First-principles data

With r2SCAN, we obtain for CaYSn2 (#38) a bulk modulus B0 of 56 GPa.
Calculations on BaSr2TiAl2O9 (#164) with MACE-MPA-0 (machine-learned potential) yield a bulk modulus B0 of 157 GPa.
With r2SCAN+rVV10, we obtain for ordered FrSr0.5Ca0.5Bi (#26) a bulk modulus B0 of 21 GPa.
Calculations on CsAgPSe3 (#14) with r2SCAN+rVV10 yield a bulk modulus B0 of 19 GPa.
Calculations on CaY5Zn6 (#65) with r2SCAN yield a bulk modulus B0 of 60 GPa.
Calculations on CdB2PbO6 (#148) with HSE06 yield a bulk modulus B0 of 133 GPa.
With r2SCAN, we obtain for CaLa6Mg5 (#65) a bulk modulus B0 of 32 GPa.
With r2SCAN+rVV10, we obtain for C7H5F2NO (#4) a bulk modulus B0 of 14 GPa.